Calculated properties

With r²SCAN, we obtain for Sr2AgZn3Si4 (space group P-4m2) an energy above the convex hull of 70 meV per atom, a cohesion energy of 3.24 eV atom⁻¹, a density of states at the Fermi energy of 0.32 per eV per atom, a bare Sommerfeld coefficient of 7.7 mJ/(mol K²) and a density of 5.08 g cm⁻³.
With r²SCAN, we obtain for V2IrPt5 (space group Amm2) an energy above the convex hull of 59 meV per atom, a cohesion energy of 6.08 eV atom⁻¹, a density of states at the Fermi energy of 0.98 per eV per atom, a bare Sommerfeld coefficient of 18.48 mJ/(mol K²), a density of 18.1 g cm⁻³ and a spin-orbit-corrected formation energy per atom of -0.460 eV atom⁻¹.
Calculations on Ba2AuZn3Ge4 (space group P-4m2) with r²SCAN yield an energy above the convex hull of 41 meV per atom, a cohesion energy of 3.18 eV atom⁻¹, a density of states at the Fermi energy of 0.31 per eV per atom, a bare Sommerfeld coefficient of 7.2 mJ/(mol K²), a density of 7.26 g cm⁻³ and a spin-orbit-corrected formation energy per atom of -0.445 eV atom⁻¹.
With PET-OMAD-S (machine-learned potential), we obtain for Rb2HgSnTe4 (space group I-42m) an entropy at 298.15 K of 416.16 J/(mol K).
Calculations on AuIn2 alloyed with Sn at 3 of 14 In positions with r²SCAN yield an excess volume relative to the pure elements of 1.94 %, a formation energy relative to the pure elements of -0.2803 eV/atom and an E(compound) − E(competing phases) of 0.0017 eV/atom.
With r²SCAN, we obtain for La4NiZn3 (space group P4/mmm) an energy above the convex hull of 31 meV per atom, a cohesion energy of 3.38 eV atom⁻¹, a density of states at the Fermi energy of 0.86 per eV per atom, a bare Sommerfeld coefficient of 16.16 mJ/(mol K²) and a density of 6.64 g cm⁻³.
With r²SCAN, we obtain for CuZn6Ga2 (space group Immm) an energy above the convex hull of 92 meV per atom, a cohesion energy of 1.99 eV atom⁻¹, a density of states at the Fermi energy of 0.30 per eV per atom, a bare Sommerfeld coefficient of 6.30 mJ/(mol K²) and a density of 6.63 g cm⁻³.
With r²SCAN, we obtain for Cu10Sn3 alloyed with Zn at 2 of 6 Sn positions an excess volume relative to the pure elements of -6.08 %, a formation energy relative to the pure elements of -0.0081 eV/atom and an E(compound) − E(competing phases) of 0.0246 eV/atom.
With PBEsol+DMFT, we obtain for the (0001) face of Sc4Pd2Al (space group R-3m) (t_film = 7.3 Å) a Sommerfeld coefficient γ of 15.407 mJ/(mol K²).
With r²SCAN, we obtain for Mg4Pd3 (space group R-3) an energy above the convex hull of 19 meV per atom, a cohesion energy of 3.35 eV atom⁻¹, a density of states at the Fermi energy of 0.31 per eV per atom, a bare Sommerfeld coefficient of 5.11 mJ/(mol K²) and a density of 6.04 g cm⁻³.
With PBEsol+DMFT, we obtain for Y2Rh2In (space group Immm) a Sommerfeld coefficient γ of 7.705 mJ/(mol K²).
Calculations on ZrTi3Au4 (space group P4mm) with r²SCAN yield an energy above the convex hull of 40 meV per atom, a cohesion energy of 4.66 eV atom⁻¹, a density of states at the Fermi energy of 0.51 per eV per atom, a bare Sommerfeld coefficient of 9.60 mJ/(mol K²), a density of 12.03 g cm⁻³ and a spin-orbit-corrected formation energy per atom of -0.507 eV atom⁻¹.